Calculated properties

Ga2Hf3 (P4/mbm, #127) by r²SCAN => total spin moment 0.53 μB/formula unit
Nb3TeCl7 (P-3m1) by r2SCAN+rVV10 => total spin moment 0.00 μB/formula unit
Al4CoIr5 (P4/mmm, #123) by BEEF-vdW (remark: other calculations of this phase find no net moment) => total spin moment 2.87 μB/formula unit
BaCeO3 (Pnma) by r²SCAN => total spin moment 0.00 μB/formula unit